Computed values

| Compound | Symmetry | Functional | Remark | Result |
|---|---|---|---|---|
| Pt₂Si₃(10-10) surface | P6₃/mmc, hexagonal | r2SCAN | - | γ_surf 1.1 J m⁻² |
| I41/amd Sn(101) on Ia-3 Dy2O3(110) | - | r²SCAN+rVV10 with HSE06 band edges | this method failed a lab check: a barrier's change between two metals on one substrate; 4f levels left out | φBn 1.68 eV; φBp 3.81 eV |
| CeNpS₄ | P4/mmm, tetragonal | r2SCAN | - | electric field gradient (EFG) Vzz at sulfur nuclei 0.124 ×10²¹ V/m²; S quadrupolar asymmetry parameter ηQ 0.58; S quadrupolar coupling constant CQ (absolute value) 0.208 MHz; highest pure quadrupole resonance frequency of sulfur 0.110 MHz |
| cubic perovskite AgMgF₃ | Pm-3m, cubic | r2SCAN | - | stiffness coefficient c11 169 GPa; stiffness coefficient c12 54.8 GPa; stiffness coefficient c44 37.5 GPa |